Calculated properties

Calculations on Ni on Mg's site in MgGeN2 (I-42d) with r2SCAN with HSE06 band edges yield a zero phonon line (electron capture at charge +1) of 2.67 eV, a relaxation energy (electron capture at charge +1) of 0.60 eV, a mean phonon energy (electron capture at charge +1) of 63 meV, a lower bound on the Huang Rhys factor (electron capture at charge +1) of 9.4, a classical barrier to nonradiative capture (electron capture at charge +1) of 1.80 eV and an emission peak if radiative (electron capture at charge +1) of 2.07 eV.
With r2SCAN with HSE06 band edges, we obtain for C incorporated on the N sublattice (C_N) in La5Li5Si4N12 (P-4b2) (Wyckoff position 4g (0.21, 0.71, 0)) a zero phonon line (electron capture at charge 0) of 2.01 eV, a relaxation energy (electron capture at charge 0) of 0.53 eV, a mean phonon energy (electron capture at charge 0) of 78 meV, a lower bound on the Huang Rhys factor (electron capture at charge 0) of 6.8 and an emission peak if radiative (electron capture at charge 0) of 1.48 eV.
Calculations on Al incorporated on the Hf sublattice (Al_Hf) in Hf4Ca3SrO12 (Pm) (on the 2c site with fractional coordinates (0.99, 0.25, 0.46)) with r2SCAN with HSE06 band edges (remark: further charges may be stable) yield a zero phonon line (electron capture at charge 0) of 4.79 eV, a relaxation energy (electron capture at charge 0) of 1.29 eV, a mean phonon energy (electron capture at charge 0) of 56 meV, a lower bound on the Huang Rhys factor (electron capture at charge 0) of 23.1, a classical barrier to nonradiative capture (electron capture at charge 0) of 2.36 eV and an emission peak if radiative (electron capture at charge 0) of 3.50 eV.
Calculations on a Si interstitial (Si_i) in benitoite-type BaSi4O9 with HSE06 (remark: further charges may be stable) yield a zero phonon line (hole capture at charge +1) of 3.14 eV, a relaxation energy (hole capture at charge +1) of 1.22 eV, an emission peak if radiative (hole capture at charge +1) of 1.92 eV and an emission width at 300 K (hole capture at charge +1) of 0.82 eV.
With r2SCAN with HSE06 band edges, we obtain for a vacant O site (Va_O) in ilmenite-type VCuO3 (R-3) (remark: further charges may be stable) a zero phonon line (hole capture at charge +1) of 0.88 eV, a relaxation energy (hole capture at charge +1) of 0.15 eV, a mean phonon energy (hole capture at charge +1) of 57 meV, a lower bound on the Huang Rhys factor (hole capture at charge +1) of 2.7, a classical barrier to nonradiative capture (hole capture at charge +1) of 0.85 eV and an emission peak if radiative (hole capture at charge +1) of 0.73 eV.
With r2SCAN with HSE06 band edges, we obtain for Si incorporated on the Al sublattice (Si_Al) in TaAlCaO5 (C2/c) (remark: further charges may be stable) a zero phonon line (hole capture at charge 0) of 4.82 eV, a relaxation energy (hole capture at charge 0) of 0.92 eV, a mean phonon energy (hole capture at charge 0) of 91 meV, a lower bound on the Huang Rhys factor (hole capture at charge 0) of 10.1, a classical barrier to nonradiative capture (hole capture at charge 0) of 4.14 eV and an emission peak if radiative (hole capture at charge 0) of 3.90 eV.
Calculations on Nd on Ti's site in TiSi2O6 (C2/c) with r2SCAN with HSE06 band edges (remark: further charges may be stable) yield a zero phonon line (electron capture at charge 0) of 3.44 eV, a relaxation energy (electron capture at charge 0) of 1.16 eV, a mean phonon energy (electron capture at charge 0) of 80 meV, a lower bound on the Huang Rhys factor (electron capture at charge 0) of 14.6, a classical barrier to nonradiative capture (electron capture at charge 0) of 1.12 eV and an emission peak if radiative (electron capture at charge 0) of 2.28 eV.
With r2SCAN with HSE06 band edges, we obtain for a vacant Ge site (Va_Ge) in α-PbO2-type GeO2 (Pbcn) (remark: further charges may be stable) a zero phonon line (hole capture at charge -2) of 2.13 eV, a relaxation energy (hole capture at charge -2) of 0.60 eV, a mean phonon energy (hole capture at charge -2) of 56 meV, a lower bound on the Huang Rhys factor (hole capture at charge -2) of 10.7, a classical barrier to nonradiative capture (hole capture at charge -2) of 0.98 eV and an emission peak if radiative (hole capture at charge -2) of 1.53 eV.
Calculations on F incorporated on the O sublattice (F_O) in Pt3ZnO6 (Cmmm) (4j, frac. coords. 0 0.15 0.5) with r2SCAN with HSE06 band edges (remark: further charges may be stable) yield a zero phonon line (electron capture at charge +1) of 0.66 eV, a relaxation energy (electron capture at charge +1) of 0.30 eV, a mean phonon energy (electron capture at charge +1) of 26 meV, a lower bound on the Huang Rhys factor (electron capture at charge +1) of 11.7, a classical barrier to nonradiative capture (electron capture at charge +1) of 0.11 eV and an emission peak if radiative (electron capture at charge +1) of 0.36 eV.
With r2SCAN with HSE06 band edges, we obtain for Mn on Zn's site in ZnInGaO4 (Cmcm) a zero phonon line (hole capture at charge 0) of 1.51 eV.
With HSE06, we obtain for Mg incorporated on the In sublattice (Mg_In) in ordered In0.125Al0.875N (Cm) (remark: further charges may be stable) a zero phonon line (electron capture at charge 0) of 3.92 eV, a relaxation energy (electron capture at charge 0) of 0.65 eV, a mean phonon energy (electron capture at charge 0) of 72 meV, a lower bound on the Huang Rhys factor (electron capture at charge 0) of 9.0, a classical barrier to nonradiative capture (electron capture at charge 0) of 4.13 eV and an emission peak if radiative (electron capture at charge 0) of 3.27 eV.
Calculations on N on O's site in double perovskite Ba2MgWO6 (Fm-3m) with r2SCAN with HSE06 band edges yield a zero phonon line (electron capture at charge 0) of 2.64 eV, a relaxation energy (electron capture at charge 0) of 1.37 eV, a mean phonon energy (electron capture at charge 0) of 56 meV, a lower bound on the Huang Rhys factor (electron capture at charge 0) of 24.6, a classical barrier to nonradiative capture (electron capture at charge 0) of 0.29 eV and an emission peak if radiative (electron capture at charge 0) of 1.27 eV.
Calculations on Cr on Mg's site in BaMg2P2 (P-3m1) with r2SCAN+rVV10 with HSE06 band edges yield a zero phonon line (electron capture at charge +1) of 0.97 eV, a relaxation energy (electron capture at charge +1) of 0.34 eV, a mean phonon energy (electron capture at charge +1) of 30 meV, a lower bound on the Huang Rhys factor (electron capture at charge +1) of 11.6, a classical barrier to nonradiative capture (electron capture at charge +1) of 0.28 eV and an emission peak if radiative (electron capture at charge +1) of 0.62 eV.
With r2SCAN+rVV10 with HSE06 band edges, we obtain for a Se-on-Zn antisite (Se_Zn) in ordered ZnTe0.5Se0.5 (I-42d) a zero phonon line (hole capture at charge -1) of 1.48 eV, a relaxation energy (hole capture at charge -1) of 0.86 eV, a mean phonon energy (hole capture at charge -1) of 12 meV, a lower bound on the Huang Rhys factor (hole capture at charge -1) of 71.9, a classical barrier to nonradiative capture (hole capture at charge -1) of 0.11 eV and an emission peak if radiative (hole capture at charge -1) of 0.62 eV.
Calculations on a vacant O site (Va_O) in V2Mg2O7 (P-1) (on the 2i (0.32, 0.26, 0.23) site) with HSE06 (remark: further charges may be stable) yield a zero phonon line (hole capture at charge +1) of 2.44 eV, a relaxation energy (hole capture at charge +1) of 1.50 eV, a mean phonon energy (hole capture at charge +1) of 86 meV, a lower bound on the Huang Rhys factor (hole capture at charge +1) of 17.4, an emission peak if radiative (hole capture at charge +1) of 0.94 eV and an emission width at 300 K (hole capture at charge +1) of 0.88 eV.
With r2SCAN with HSE06 band edges, we obtain for F on O's site in Sr2ZnWO6 (P21/c) (site 4e at 0.31 0.24 0.03) (remark: further charges may be stable; The perfect crystal gains by a distortion that a defect or a carrier set off in another calculation, so it is probably unstable at 0 K, and these numbers are for the undistorted form) a zero phonon line (hole capture at charge 0) of 3.60 eV, a relaxation energy (hole capture at charge 0) of 1.00 eV, a mean phonon energy (hole capture at charge 0) of 75 meV, a lower bound on the Huang Rhys factor (hole capture at charge 0) of 13.4, a classical barrier to nonradiative capture (hole capture at charge 0) of 1.68 eV and an emission peak if radiative (hole capture at charge 0) of 2.59 eV.
Calculations on the Ta interstitial (Ta_i) in cubic GaAs with r2SCAN with HSE06 band edges yield a zero phonon line (hole capture at charge +1) of 0.80 eV, a relaxation energy (hole capture at charge +1) of 0.22 eV, a mean phonon energy (hole capture at charge +1) of 22 meV, a lower bound on the Huang Rhys factor (hole capture at charge +1) of 10.3, a classical barrier to nonradiative capture (hole capture at charge +1) of 0.37 eV and an emission peak if radiative (hole capture at charge +1) of 0.58 eV.
Calculations on K incorporated on the Ba sublattice (K_Ba) in Ga4BaO7 (Pmn21) with r2SCAN with HSE06 band edges (remark: further charges may be stable) yield a zero phonon line (electron capture at charge 0) of 3.19 eV, a relaxation energy (electron capture at charge 0) of 1.16 eV, a mean phonon energy (electron capture at charge 0) of 54 meV, a lower bound on the Huang Rhys factor (electron capture at charge 0) of 21.6, a classical barrier to nonradiative capture (electron capture at charge 0) of 0.89 eV and an emission peak if radiative (electron capture at charge 0) of 2.03 eV.
Calculations on Cr incorporated on the Ti sublattice (Cr_Ti) in TiBa3S5 (I4/mcm) with r2SCAN+rVV10 with HSE06 band edges yield a zero phonon line (hole capture at charge -1) of 1.35 eV, a relaxation energy (hole capture at charge -1) of 0.51 eV, a mean phonon energy (hole capture at charge -1) of 33 meV, a lower bound on the Huang Rhys factor (hole capture at charge -1) of 15.8, a classical barrier to nonradiative capture (hole capture at charge -1) of 0.34 eV and an emission peak if radiative (hole capture at charge -1) of 0.84 eV.
With r2SCAN with HSE06 band edges, we obtain for S incorporated on the O sublattice (S_O) in ReLi5O6 (C2/m) (on the 4i (0.27, 0, 0.73) site) (remark: further charges may be stable) a zero phonon line (hole capture at charge 0) of 1.85 eV, a relaxation energy (hole capture at charge 0) of 1.11 eV, a mean phonon energy (hole capture at charge 0) of 51 meV, a lower bound on the Huang Rhys factor (hole capture at charge 0) of 21.9, a classical barrier to nonradiative capture (hole capture at charge 0) of 0.12 eV and an emission peak if radiative (hole capture at charge 0) of 0.74 eV.
With r2SCAN+rVV10 with HSE06 band edges, we obtain for Re incorporated on the Mo sublattice (Re_Mo) in MoSeS (P-3m1) a zero phonon line (hole capture at charge 0) of 0.87 eV, a relaxation energy (hole capture at charge 0) of 0.12 eV, a mean phonon energy (hole capture at charge 0) of 24 meV, a lower bound on the Huang Rhys factor (hole capture at charge 0) of 4.9, a classical barrier to nonradiative capture (hole capture at charge 0) of 1.23 eV and an emission peak if radiative (hole capture at charge 0) of 0.76 eV.
With r2SCAN with HSE06 band edges, we obtain for a S interstitial (S_i) in Zn2CdS3 (Cc) a zero phonon line (electron capture at charge +1) of 2.19 eV, a relaxation energy (electron capture at charge +1) of 0.40 eV, a mean phonon energy (electron capture at charge +1) of 34 meV, a lower bound on the Huang Rhys factor (electron capture at charge +1) of 11.7, a classical barrier to nonradiative capture (electron capture at charge +1) of 1.99 eV and an emission peak if radiative (electron capture at charge +1) of 1.79 eV.
With r2SCAN with HSE06 band edges, we obtain for a S-on-Sn antisite (S_Sn) in SnGa4S7 (Pc) a zero phonon line (hole capture at charge -1) of 1.78 eV, a relaxation energy (hole capture at charge -1) of 1.41 eV, a mean phonon energy (hole capture at charge -1) of 11 meV, a lower bound on the Huang Rhys factor (hole capture at charge -1) of 133.5 and a classical barrier to nonradiative capture (hole capture at charge -1) of 0.02 eV.
With r2SCAN with HSE06 band edges, we obtain for O incorporated on the P sublattice (O_P) in SnBeP2 (I-42d) (remark: further charges may be stable) a zero phonon line (electron capture at charge +1) of 0.91 eV and a classical barrier to nonradiative capture (electron capture at charge +1) of 0.07 eV.